Simulation summary

When HfMnB4 in Pbam is calculated with r2SCAN, the states at Fermi level with spin-orbit coupling is 0.23 per eV per atom and the cohesive energy with spin-orbit coupling is 6.34 eV/atom. We ran r2SCAN on ScMnGa5 in P4/mmm and found that its plasma frequency is 3.91 eV, its rms Fermi velocity is 5.20 ×10⁵ m/s, its resistivity times mean free path is 18.0 ×10⁻¹⁶ Ω m², its lowest plasma frequency is 3.81 eV, its highest plasma frequency is 4.09 eV and its resistivity times mean free path along best axis is 15.9 ×10⁻¹⁶ Ω m². When the C40 vanadium disilicide(21-30) surface in P6_422 is calculated with r2SCAN, the surface energy is 2.3 J/m². We ran HSE06 on the Ta2MoN3(10-11) surface in P-62m (9.7 Å thick film) and found that its calculated band gap is 0.0 eV. When PuTc2Ge2C in P4/mmm is calculated with r2SCAN, the sizes of spin moments (with spin-orbit coupling, Pu) is 4.53 μB and the net spin moment (with spin-orbit coupling) is 5.36 μB per formula unit. We ran r2SCAN+U with independent particles and r2SCAN+U's gap on BaCo2(PO4)2 in P-3 (gap: own, wavelength: 589, thickness: 500) and found that its spread of the onset of absorption between polarisations is 0.18 eV, its absorption coefficient at 589 nm is 0.00 per μm, its limiting solar efficiency of a film 500 nm thick is 0.0 %, its electronic permittivity by independent particles is 2.75 and its Abbe number is 38.3. When Pb7Mn2Si6O21 in R32 is calculated with Boltzmann equation in r2SCAN, the share of the lattice thermal conductivity that is tunnelling between modes in r2SCAN at 300 K is 77 % and the mean width of the phonons, as a share of their frequency, in r2SCAN at 300 K is 7.9 %. We ran r2SCAN on the (001) surface of LaPdIn5 in P4/mmm (ending in half a plane of Pd over 2 In) and found that its outer atoms move out from slab middle (Pd) is -0.77 Å. We ran r2SCAN on FeCo6Al5 in Cmmm and found that its net magnetic moment is 0.0 μB per atom. When C5H12CdCl3N in Cc is calculated with r2SCAN+rVV10 and r2SCAN, the electron Frohlich coupling is 2.99, the electron polaron binding is 86 meV, the electron polaron mass is 1.7 m_e, the hole Frohlich coupling is 5.00, the hole polaron binding is 147 meV and the mean longitudinal polar phonon is 28 meV. When NiSc2SnO6 in R3 is calculated with r2SCAN+U and HSE06, the elastic constant (C15) is -2.0 GPa. We ran HSE06 with spin–orbit coupling on electrons in Cs2AgSbCl6 double perovskite in Fm-3m and found that its highest power factor over relaxation time (300 K) is 10 ×10¹⁰ W/(m K² s), its highest power factor over relaxation time (600 K) is 27 ×10¹⁰ W/(m K² s) and its highest power factor over relaxation time (900 K) is 45 ×10¹⁰ W/(m K² s). We ran r2SCAN on Ag2InAsS4 in P1 (remark: signs depend on the cell's orientation) and found that its second-harmonic coefficient (d33) is 36.3 pm/V, its second-harmonic coefficient (d32) is -34.3 pm/V, its second-harmonic coefficient (d16) is -30.3 pm/V and its second-harmonic coefficient (d12) is -17.8 pm/V. When the tetragonal VNi3(101)/monoclinic BiS2(10-1) interface is calculated with r2SCAN+rVV10, the shortest distance across is 2.12 Å. When Ta2CrRh in P4/mmm is calculated with r2SCAN, the states at Fermi level with spin-orbit coupling is 0.74 per eV per atom and the cohesive energy with spin-orbit coupling is 6.20 eV/atom. When MgNiI4 in P2/m is calculated with r2SCAN+U+rVV10, the electron mass within layers is 3.3 m_e, the electron density of states mass is 11 m_e, the effective density of conduction states at 300 K is 9.5e+20 per cm³, the distance to the next conduction band of its spin is 0.01 eV, the hole mass is 0.91 m_e and the hole mass within layers is 0.66 m_e. We ran r2SCAN on AgCu3Se2 in C2/m and found that its interband ε2 (3 eV) is 8.9 and its interband ε2 (5 eV) is 8.9. We ran r2SCAN on the perovskite Ti3AlC(111) surface (top layer C, then Ti3Al) and found that its work function is 5.3 eV. When the (10-11) surface of Mg5Pd2 in P63/mmc (ending in Mg over Mg and 2 Pd and, on the other side, ending in Mg over 2 Pd) is calculated with r2SCAN, the mean surface energy is 1.04 J/m² and the mean tensile surface stress averaged over directions is 0.5 N/m. We ran PBEsol on TaMoCo4Al2 in P4/mmm and found that its volume is 13 Å³ per atom. We ran r2SCAN on Pd13Ag3 in Amm2 and found that its mean Bader basin volume (Pd) is 15.4 Å³ and its mean Bader basin volume (Ag) is 14.9 Å³. When Sr10InRu4O20 in I4/m is calculated with r2SCAN, the magnetisation is 0.21 T and the spin polarisation at Fermi level is -100 %. When U3O8 in Cmmm is calculated with r2SCAN+U, the net magnetic moment is 0.0 μB per atom. We ran r2SCAN on Na3Er2TmO6 in C2/m and found that its volume is 13 Å³ per atom.